Simulation summary

Q: What does Boltzmann equation in r2SCAN give for CsMgScS3 (Cmcm) (temperature: 600)?
A: The r2SCAN BTE lattice thermal conductivity at 600 K, averaged over x, y and z is 1.13 W/mK, the κ_lat along the lowest-conductivity axis (T = 600 K, BTE, r²SCAN) is 0.47 W/mK, the κL,max/κL,min at 600 K (r2SCAN, BTE) is 3.38, the mean phonon Γ/ω at 600 K (r2SCAN BTE) is 5.81 % and the fraction of the phonon thermal conductivity carried by interband tunneling at 600 K (r2SCAN BTE) is 18.13 %.

Task: estimate the r2SCAN+U result for FePdSbO6 (P-31c).
Answer: bulk modulus 189 GPa

Task: estimate the r2SCAN result for Sc2ZrOs3Si3 (Amm2).
Answer: formation enthalpy -0.89 eV per atom

Q: What does r2SCAN+rVV10 give for B3S3Br3 (P21/c)?
A: The average QTAIM charge of B is 1.77 e, the average QTAIM charge of S is -1.20 e and the average QTAIM charge of Br is -0.57 e.

Q: What does r2SCAN+U shifted to the HSE06 gap give for BaFeSi4O10 (P4/nmm)?
A: The refractive index for 589 nm light polarised normal to the c axis is 1.63 and the RI at 589 nm (along c) is 1.65.
Experiment gives BaFeSi4O10 (gillespite, P4/ncc) a refractive index of 1.621 (at 589 nm, in the basal plane) and a refractive index of 1.617 (at 589 nm, along c, synthetic).

Q: What does r2SCAN+SOC give for electron transport in IrGeP (Pmn21) (remark: The undoped crystal's own electrons and holes change the coefficient by 10 μV/K or more up to 10¹⁸ per cm³ at 300 K, up to 10²⁰ at 600 K and up to 10²⁰ at 900 K, and the second set's often at heavier doping and lower temperature too. Those values, of which some even have their sign reversed, hang on the gap, and on giving electrons and holes the same relaxation time. r2SCAN usually makes a gap too narrow. HSE06 gives these bands a gap of 0.45 eV)?
A: The S at carrier concentration 1e+18 cm⁻³ and T = 900 K is 90 μV K⁻¹, the S at carrier concentration 1e+19 cm⁻³ and T = 900 K is 62 μV K⁻¹, the S at carrier concentration 1e+20 cm⁻³ and T = 900 K is -141 μV K⁻¹ and the S at carrier concentration 1e+21 cm⁻³ and T = 900 K is -116 μV K⁻¹.

Task: estimate the r2SCAN+rVV10 result for MnTaS4 (C2/m) (remark: metallic, and in good metals electrons carry most of the heat).
Answer: Pugh ratio (K/G) 1.55, longitudinal sound velocity 3.69 km s⁻¹, speed of sound (transverse waves) 2.18 km s⁻¹, Debye sound velocity vD 2.41 km s⁻¹, θD 266 K and minimum lattice thermal conductivity 0.62 W/mK

Q: What does r2SCAN give for La2RhPd3Sn2 (P3m1)?
A: The ρλ figure of merit along the worst transport axis is 27.6 ×10⁻¹⁶ Ω m².

Q: What does PBEsol give for InB4P4Sb (I-4)?
A: The second-order elastic constant C13 is 80.47 GPa, the second-order elastic constant C33 is 229.9 GPa, the second-order elastic constant C44 is 118.8 GPa, the ν (Hill average) is 0.196, the Vickers hardness predicted by an empirical model is 14.63 GPa and the polycrystalline longitudinal sound velocity is 7.522 km s⁻¹.

Q: What does r2SCAN give for BiTaO4 (Pnc2)?
A: The maximum thickness-shear electromechanical coupling coefficient k² is 34.1 %, the highest e31,f under substrate clamping is 2.55 C/m2 and the maximum piezoelectric energy-harvesting figure of merit (FOM) is 15.8 GPa.

Q: What does HSE06 give for SnAg2SbBi2 (Cm) (remark: without LO-TO splitting)?
A: The ω_max(Γ) is 124 cm⁻¹.

Task: estimate the r2SCAN+rVV10 result for SnSb2Te3 (P-3m1).
Answer: intraband plasma frequency 2.80 eV, Fermi velocity vF (rms) 4.34 ×10⁵ m/s, ρ0λ product 29.1 ×10⁻¹⁶ Ω m², lowest free-carrier plasma energy 2.40 eV, ωp,max 2.98 eV and ρλ product along the best axis 25.9 ×10⁻¹⁶ Ω m²

Q: What does r2SCAN give for Ba2B12H12 (Fm-3)?
A: The Ba 5p orbital occupancy per atom is 6.0, the centre of gravity of the occupied Ba 5p states with respect to the Fermi energy is -16.50 eV, the B 2p orbital occupancy per atom is 2.4, the centre of gravity of the occupied B 2p states with respect to the Fermi energy is -8.27 eV, the H 1s orbital occupancy per atom is 0.9 and the centre of gravity of the occupied H 1s states with respect to the Fermi energy is -8.56 eV.

Q: What does r2SCAN with HSE06 band edges give for nitrogen replacing oxygen in magnesium diselenite (Pbcn) (site 4c at 0 0.43 0.25)?
A: The zero-phonon line for electron capture in charge state 0 is 2.99 eV, the lattice relaxation energy for electron capture by the 0 charge state is 0.66 eV, the mean phonon energy Eph for capture of an electron by the 0 charge state is 67 meV, the lower bound on the Huang–Rhys factor S for electron capture in charge state 0 is 9.9, the classical ΔEb for nonradiative electron capture at charge 0 is 2.04 eV and the emission maximum assuming radiative electron capture by a center of charge 0 is 2.33 eV.

Q: What does r2SCAN+rVV10 give for C20H18Fe3N4O18 (P-1)?
A: The N 2p orbital occupancy per atom is 2.9, the occupied N 2p band center relative to the valence band maximum is -6.50 eV, the H 1s orbital occupancy per atom is 0.4, the occupied H 1s band center relative to the valence band maximum is -9.11 eV, the Fe 3d orbital occupancy per atom is 6.1 and the occupied Fe 3d band center relative to the valence band maximum is -3.36 eV.

Task: estimate the r2SCAN result for HfTaW2 (R3m).
Answer: net spin moment 0.00 μB per atom

Q: What does r2SCAN give for Sc2W2Si2C (C2/m)?
A: The imaginary part of the interband dielectric function at 0.5 eV is 51, the imaginary part of the interband dielectric function at 0.75 eV is 33, the imaginary part of the interband dielectric function at 1 eV is 28, the imaginary part of the interband dielectric function at 1.25 eV is 24, the imaginary part of the interband dielectric function at 1.5 eV is 22 and the imaginary part of the interband dielectric function at 2 eV is 19.

Task: estimate the r2SCAN result for Ca2MgMnSe4 (P2/m) (at 600 K).
Answer: cubic anharmonic force as a percentage of the harmonic force at classical thermal displacements 28, four-phonon percentage of the total scattering rate of heat-carrying phonons 25 and tunnelling contribution as a percentage of thermal conductivity 21

Task: estimate the r2SCAN+U result for Li3MnSb4O12 (P1).
Answer: calculated Eg^SOC 0.00 eV

Task: estimate the r2SCAN result for LiLuO2 (I41/amd) (+0.75% biaxial strain in the (110) plane).
Answer: electron band mass 0.44 m0

Q: What does r2SCAN give for VCoNi (Cmcm)?
A: The zz component of the V electric-field-gradient tensor in its principal axis system is -1.15 ×10²¹ V/m², the η of the EFG at V is 0.35, the V quadrupolar coupling constant CQ (absolute value) is 1.45 MHz, the frequency of the uppermost V NQR line is 0.306 MHz, the zz component of the Co electric-field-gradient tensor in its principal axis system is 3.09 ×10²¹ V/m² and the η of the EFG at Co is 0.45.

Q: What does r2SCAN give for SrRh5P3 (Cmcm)?
A: The reflectivity (450 nm) is 50 %, the reflectivity (550 nm) is 54 %, the reflectivity (633 nm) is 53 % and the reflectivity (650 nm) is 53 %.

Q: What does r2SCAN give for CuAl on AlGaN2(0001)?
A: The interfacial energy is 1.52 J/m^2.

Task: estimate the r2SCAN result for ZrZn5 (Cmmm).
Answer: ħω_p (intraband, unscreened) 5.48 eV, minimum principal-axis bare plasma energy ħω_p,min 5.13 eV, lowest bulk plasmon energy 13.95 eV, opaque-surface solar absorptance α_sol 42 %, luminous transmittance of a 10 nm thick film 27 % and hyperbolic bandwidth 0.00 eV